First-principles data

At the r2SCAN+D3(BJ) level, InBiO4 (Cmmm) (+1.5% isotropic strain within the (001) plane) shows an atomic volume of 13.5 Å³ per atom. According to r²SCAN, KNaS (Pnma) has a K a-axis RMS displacement at 298 K of 0.138 Å, an rms vibrational amplitude of K in the b direction at 298 K of 0.140 Å, an rms thermal displacement of K atoms parallel to c at 298 K of 0.150 Å, a Na a-axis RMS displacement at 298 K of 0.139 Å, an rms vibrational amplitude of Na in the b direction at 298 K of 0.130 Å and an rms thermal displacement of Na atoms parallel to c at 298 K of 0.134 Å. According to r2SCAN with HSE06 band edges, an YB2/SiGe(110) Schottky junction (remark: this method failed its lab check) has a barrier height Φ_Bn of 0.79 eV and a barrier height Φ_Bp of 0.24 eV. At the HSE level, the In-Si pair (In_Si–Si_i) in diamond cubic Si shows an E_bind (E_F at the VBM, positive = bound) of 1.28 eV, an E_bind (E_F at midgap, positive = bound) of 1.42 eV, an E_bind (E_F at the CBM, positive = bound) of 0.41 eV and an E_bind (neutral defects, positive = bound) of 1.46 eV. According to r²SCAN, SrAg2SnGe (I4mm) has a Sn-site V_zz of 3.84 ×10²¹ V/m², an EFG asymmetry parameter η at the Sn site of 0.00, a Ge-site V_zz of 5.39 ×10²¹ V/m², an EFG asymmetry parameter η at the Ge site of 0.00, a Ge quadrupolar coupling magnitude of 25.5 MHz and a highest nuclear quadrupole resonance frequency of germanium of 4.26 MHz. At the r2SCAN+U level, Rb3Cr(OH)6 (R-3c) shows a net magnetic moment μ of 0.00 μB per atom. At the r2SCAN+rVV10 and r2SCAN level, CdZnTe2 (P3m1) shows a Froehlich coupling parameter of the electron polaron of 0.283, an E_b (electron polaron) of 6.4 meV, an electron polaron effective mass of 0.11 m_0, a Fröhlich coupling constant α for holes of 0.657, a binding energy of the hole polaron of 15 meV and a polaronic hole mass of 0.82 m_0. At the r²SCAN level, Ni2TiGa (P63/mmc) shows a Ni-3d N(E_F) per eV per Ni atom of 0.26, a Ti-3d N(E_F) per eV per Ti atom of 0.34, a Ga-4s N(E_F) per eV per Ga atom of 0.008 and a Ga-4p N(E_F) per eV per Ga atom of 0.17. According to r²SCAN, Y-site Lu in Y2Zn2In (P4/mbm) (1/12 substitution) has an energy of substitution of 0.16 eV. According to r2SCAN+U, VOF2 (P1) has an average atomic basin volume of vanadium from Bader analysis of 7.1 Å3, an average atomic basin volume of oxygen from Bader analysis of 14.9 Å3 and an average atomic basin volume of fluorine from Bader analysis of 13.7 Å3. According to r2SCAN+rVV10, Bi2MnSe4 (Fd-3m) has a separation of the two highest valence bands in the VBM spin channel of 0.00 eV. According to r²SCAN, the ZnBeS2(110) surface (Pna2_1) (top layer S, then Be, from the bulk band edges) has a surface electron affinity χ of 2.47 eV. According to r²SCAN, NaZn4Sb3 (P6_3/mmc) has a Na-site V_zz of -0.12 ×10²¹ V/m², an EFG asymmetry parameter η at the Na site of 0.00, a Na quadrupolar coupling magnitude of 0.297 MHz and a highest nuclear quadrupole resonance frequency of sodium of 0.148 MHz. At the r²SCAN level, Co0.47Fe0.13Hf0.13B0.27 metallic glass (remark: a learned potential made the glass) shows a harmonic lattice specific heat C_V at 500 K of 0.381 kJ/(kg K) and a harmonic lattice specific heat C_V at 600 K of 0.389 kJ/(kg K). According to HSE, ZnAlON (Pca21) has a net magnetic moment μ of 0.00 μB per atom. At the r²SCAN level, Mn3Zn7 (C2/m) shows a plasma energy ħω_p of 6.36 eV, a root-mean-square Fermi velocity of 7.29 ×10⁵ m/s, an electrical resistivity times electron MFP of 11.1 ×10⁻¹⁶ Ω m², a smallest intraband plasma frequency of 5.82 eV, a maximum Drude plasma frequency of 6.71 eV and a product of resistivity and electron mean free path along the most favourable axis of 9.70 ×10⁻¹⁶ Ω m². According to r²SCAN, Hf3PdPt2ZnIn2 (Amm2) has a plasma energy ħω_p of 3.20 eV, a root-mean-square Fermi velocity of 5.72 ×10⁵ m/s, an electrical resistivity times electron MFP of 28.9 ×10⁻¹⁶ Ω m², a smallest intraband plasma frequency of 0.81 eV, a maximum Drude plasma frequency of 5.41 eV and a product of resistivity and electron mean free path along the most favourable axis of 10.4 ×10⁻¹⁶ Ω m². According to r2SCAN+rVV10, PtNb8Se20 (C2/m) has a Pt-5d N(E_F) per eV per Pt atom of 0.25, a Nb-4d N(E_F) per eV per Nb atom of 0.52 and a Se-4p N(E_F) per eV per Se atom of 0.11. At the GGA-PBEsol level, LaAgSbF (P4/nmm) (uniaxial ε_[001] = -3%, ε_⊥ = 0) shows a calculated energy gap of 0.00 eV. According to r²SCAN, a V2B3/Si(110) Schottky junction has an interfacial energy per unit area (γ_int) of 1.33 J/m^2. According to r²SCAN, LaTaON2 (Pmc2_1) (absolute temperature 300 K) has a C_V per unit volume of 2.46 MJ/(m³ K) and a third-order force as a percentage of the second-order force for classical thermal displacements of 13. According to GW (G₀W₀@r2SCAN), Te2SO7 (Pmn2_1) has a calculated energy gap of 5.20 eV. According to HSE, Be-site Li in BaBe2Si2O7 (Pmn2_1) (remark: further charges may be stable) has a (+/-) defect level above the top of the valence band of 1.03 eV and a (+/-) defect level below the bottom of the conduction band of 6.61 eV. According to r²SCAN, Mn14CoRu (Cmmm) has a magnetisation μ_0M of 0.45 T and a spin polarization at E_F of 0.0 %.